Computed values

r2SCAN meta-GGA predicts that monoclinic Rb3CmO4 (P2/c) has an average QTAIM charge of Rb of 0.83 e, an average Bader charge of Cm of 2.28 e and an average QTAIM charge of O of -1.19 e.
r2SCAN meta-GGA predicts that trigonal Ce2CmO6 (P-3m1) has a transport spin polarisation of 100 %.
r2SCAN meta-GGA gives rhombohedral SrAg4Sb2 (strontium silver antimonide) (R-3m) a ħω_p of 2.28 eV, an rms band velocity at the Fermi level of 6.19 ×10⁵ m/s, an electrical resistivity times electron MFP of 62.5 ×10⁻¹⁶ Ω m², an ωp,min of 2.08 eV, a largest principal plasma frequency of 2.37 eV and a product of bulk resistivity and mean free path (ρ0λ) along the optimal axis of 59.0 ×10⁻¹⁶ Ω m².
r2SCAN meta-GGA predicts that monoclinic Sc4SiAsS2 (P2/m) has a worst-axis resistivity scaling figure of merit ρ0 × λ of 22.8 ×10⁻¹⁶ Ω m².
PET-OMat-S (machine-learned potential) gives monoclinic YSc5N4 (yttrium scandium nitride) (C2/m) a vt (polycrystal) of 4.063 km/s and a Debye temperature from elastic constants of 544.5 K.
DD-RSH-CAM gives Cl on the O site in monoclinic La2Si2O7 (C2/m) (on the 8j site with fractional coordinates 0.23, 0.14, 0.23) an ε(+/−) − Ev of 6.12 eV and an Ec − ε(+/−) of 2.01 eV.
r2SCAN meta-GGA gives triclinic Y3PdPt intermetallic (P-1) an average QTAIM charge of Y of 1.49 e, an average QTAIM charge of Pd of -2.04 e and an average QTAIM charge of Pt of -2.41 e.
r2SCAN meta-GGA gives Cd2PbSiP4 (I-42m) (on the lattice of Cd2PbSiAs4) a DOS near EF (about ±0.2 eV) of 0.212 states/eV per atom.
HSE06 hybrid DFT predicts that rhombohedral PtCo3Ni intermetallic (R3m) (+1.5% [010] uniaxial strain, lateral dimensions fixed) (remark: doubtful: the cell isn't fully relaxed) has a DOS near EF (about ±0.2 eV) of 0.402 states/eV per atom, a spin polarisation near the Fermi level of -38.17 %, a largest single-site spin moment (m_max) of 2.320 μB, an E(ε) − E(0) of -1.701 meV per atom and a uniaxial stress (+ tensile, − compressive) of -0.293 GPa.
r2SCAN+rVV10 gives monoclinic Ga2TeSe2 (Cc) a mh at 10° to [001] of 0.32 m_0, a hole mass 10° off the bc-plane normal of 1.4 m_0 and a mh* (∥ b) of 2.2 m_0.
r2SCAN+rVV10 gives monoclinic HgBi2 intermetallic (C2/c) a L* (CIELAB colour) of 94, a color coordinate a* of -1, a b* value of 5 and a CIELAB chroma C* of 6.
MACE-MPA-0 (machine-learned potential) predicts that Ru4Pd4Ni (I4/mmm) has an atomic volume of 14.3 Å³/atom.